Computed values

CdS (P42/mnm, #136), 300 K by r2SCAN+rVV10 -> median free path (heat carriers) 28 nm, median speed (heat carriers) 1.6 km/s, median lifetime (heat carriers) 15 ps